Computed values

| Crystal | Space group | Functional | Lightness in the CIE L*a*b* color space | CIELAB red-green coordinate a* | Yellowness (b*) | C*_ab |
|---|---|---|---|---|---|---|
| Ga₆AuRu₅ | Immm, No. 71 | r2SCAN meta-GGA | 73 | -2 | 3 | 3 |
| LaMn2Si2B | P4/mmm | r2SCAN meta-GGA | 75 | 4 | 3 | 5 |
| Pt₉PdSc₂ | P4/mmm, No. 123 | r2SCAN meta-GGA | 82 | -4 | 1 | 5 |
| Re₅Tb₁₂C₁₅ | P-62m, No. 189 | r2SCAN meta-GGA | 71 | 1 | 0.00 | 1 |
| Ca4PtAg | P4/mmm | r2SCAN meta-GGA | 90 | -6 | 6 | 8 |
| Sc3Ir4Ga | R-3m | r2SCAN meta-GGA | 76 | 1 | 11 | 11 |
| Au₂Pd₆Ti | Fmmm, No. 69 | r2SCAN meta-GGA | 84 | -1 | -1 | 1 |
| LaSc3Ni8 | P3m1 | r2SCAN meta-GGA | 82 | -2 | 2 | 3 |